Simulation summary

According to r2SCAN meta-GGA, a (110) slab of Al2WO6 in P42/mnm, no. 136 has an adsorption energy of intact CH4 (r²SCAN) of -0.14 eV.